First-principles data

r²SCAN run on K2Li2SiSe4 in P2/c finished: volume of the unit cell (18 atoms) = 459.7 Å³
r²SCAN run on Au2O2Se in I4/mmm finished: conventional cell volume (Z = 2) = 146.9 Å³